First-principles data

Within SOGGA, Y5Pb2O12 (C2/m, monoclinic) is found to have a cell volume V (Z = 2) of 529.3 Å³. NbAg (Pm-3m, cubic) was studied in GGA-PBEsol, where its unit-cell volume (2 atoms) equals 34.70 Å³. Within r²SCAN, CsTaS3 (P63/mmc, hexagonal) is found to have a cell volume V (10 atoms) of 282.8 Å³. Ba3Si4Te (Pnma, orthorhombic) was studied in r²SCAN, where its cell volume V equals 1101 Å³ and its number of atoms in the cell equals 32. Within PET-OMat-S (machine-learned potential), In3AlSb4 (Pmm2, orthorhombic) is found to have a unit cell volume of 278.7 Å³, a number of atoms in the cell of 8 and a volume per atom of 34.84 Å³. Within GGA-PBEsol, Sr4NiS6 (R-3c, rhombohedral) is found to have a conventional cell volume (hexagonal axes) of 1506 Å³, a number of atoms in the cell of 66 and a volume per atom of 22.82 Å³. Within r²SCAN, TaV3 (Fm-3m, cubic) is found to have a cell volume V of 237.9 Å³ and a number of atoms in the cell of 16. Within WC, rock-salt YN (Fm-3m, cubic) is found to have a unit-cell volume of 115.2 Å³ and a number of formula units Z of 4. Ba2Co3AgO6 (Fmmm, orthorhombic) was studied in PBE+U, where its conventional cell volume (96 atoms) equals 1452 Å³. ferroelectric LiTaO3 (R3c, rhombohedral) was studied in SevenNet-l3i5+D3(BJ) (machine-learned potential), where its volume of the unit cell (hexagonal axes, Z = 6) equals 318.8 Å³ and its volume per atom equals 10.63 Å³. Within SevenNet-0 (machine-learned potential), MgGd3O (R-3m) is found to have a volume of the unit cell (hexagonal axes) of 350.8 Å³ and a number of atoms in the cell of 15. Within PET-OMAD-S (machine-learned potential), CuAu3In8 (Pm-3m) is found to have a conventional cell volume (Z = 1) of 270.8 Å³. CsK2ReO4 (I-4) was studied in r²SCAN, where its conventional cell volume (16 atoms) equals 333.1 Å³ and its volume per atom equals 20.82 Å³. Within r²SCAN, BaCO3 (R3m, rhombohedral) is found to have a cell volume V (hexagonal axes, 15 atoms) of 224.8 Å³. Within r2SCAN+rVV10, Sr2ZnBi2 (Pbcm) is found to have a volume of the unit cell (Z = 4) of 668.0 Å³ and a volume per atom of 33.40 Å³. HfAl2Si (I-4m2, tetragonal) was studied in r²SCAN, where its unit-cell volume equals 128.3 Å³, its number of atoms in the cell equals 8 and its volume per atom equals 16.04 Å³.